Calculated properties

| Compound | Symmetry | Theory | Remark | Result |
|---|---|---|---|---|
| CuBi2MnO6 | No. 12 | optB88-vdW | not the ground state | total spin moment 3.21 μB per formula unit |
| KRh2P2 | I4/mmm | r2SCAN meta-GGA | - | total magnetic moment 0.00 μB/formula unit |
| BaNiGe | No. 62 | r2SCAN meta-GGA | - | magnetic moment 0.00 μB/formula unit |
| HfZrPd2Au4 | No. 13 | r2SCAN meta-GGA | - | magnetic moment per formula unit 0.00 μB |
| Cu5V2O10 | No. 12 | r2SCAN meta-GGA | - | magnetic moment 0.00 μB per formula unit |
| Mg6Ti8N7 | No. 164 | r2SCAN meta-GGA | - | net moment per formula unit 0.00 μB |
| CsCaLuF6 | F-43m | r2SCAN+rVV10 | - | net moment 0.00 μB/formula unit |
| Mo2Ru3Ni | No. 187 | r2SCAN meta-GGA | another spin order may be lower | magnetic moment 0.89 μB/formula unit |
| Na2Mn3TaO8 | No. 166 | RPBE+U | not the ground state | net magnetic moment 12.00 μB/formula unit |
| SnGe7 | No. 215 | r2SCAN+rVV10 | - | total magnetic moment per formula unit 0.00 μB |
| NpSi3 | P4/mmm | HSE06 hybrid DFT | - | total magnetic moment 0.00 μB/formula unit |
| CsSbF4 | No. 4 | r2SCAN meta-GGA | - | magnetic moment 0.00 μB per formula unit |
| Ba2HfFeO6 | No. 225 | DFT-LDA | other calculations of this phase find no net moment | net magnetic moment 2.01 μB per formula unit |
| CsInS3 | No. 14 | r2SCAN+rVV10 | - | total magnetic moment per formula unit 0.00 μB |
| HfTe3 | No. 11 | r2SCAN+rVV10 | - | magnetic moment per formula unit 0.00 μB |
| Sr8Ni8O23 | No. 6 | r2SCAN+U | - | net magnetisation 0.00 μB per formula unit |
| FeOCl | No. 25 | r2SCAN+U | - | total magnetic moment per formula unit 0.00 μB |
| Ni4Zn3Sn | No. 59 | r2SCAN meta-GGA | - | total magnetic moment 0.00 μB per formula unit |
| Na2AgBr3 | No. 129 | optB86b-vdW | - | magnetic moment 0.00 μB/formula unit |
| Rb2NaInAs2 | No. 72 | r2SCAN+rVV10 | - | M_tot per f.u. 0.00 μ_B |
| VSb3Te8 | No. 166 | DFT-LDA | another spin order may be lower | total magnetic moment 1.28 μB/formula unit |
| TlCuO | No. 76 | HSE06 hybrid DFT | - | net magnetisation 0.00 μB per formula unit |
| Co10SiGe | Imm2 | HISS | doubtful: the cell isn't fully relaxed; another spin order may be lower | magnetic moment 20.18 μB per formula unit |
| η-Mn3N2 | I4/mmm | r2SCAN meta-GGA | - | total magnetic moment 0.00 μB per formula unit |
| C15 PuNi2 | - | GGA-PBEsol | other calculations of this phase find no net moment | net moment 5.01 μB/formula unit |
| MgVF5 | No. 15 | LDA+U | other calculations of this phase find no net moment | magnetic moment 2.00 μB/formula unit |
| YMnS3 | No. 221 | GGA-PBE | another spin order may be lower | magnetic moment 3.68 μB/formula unit |
| Rb3CrF6 | Fm-3m | HSE06 hybrid DFT | - | net moment per formula unit 3.0 μB |
| Zr3W(P2O7)4 | No. 1 | r2SCAN meta-GGA | the magnetic order is undecided | total magnetic moment per formula unit 2.0 μB |
| YBi11W4Te4O42 | No. 1 | r2SCAN+U | - | magnetic moment 0.00 μB per formula unit |
| Ag2MnF6 | No. 12 | r2SCAN meta-GGA | - | total magnetic moment 3.00 μB/formula unit |
| Ta2RuCo | No. 123 | GGA-PBEsol | - | magnetic moment 0.00 μB per formula unit |